Q: What does HSE give for orthorhombic WN [Pnma] (remark: doubtful: it includes the strain energy of another functional's geometry)?
A: The energy relative to the WC type structure is -135.7 meV/atom.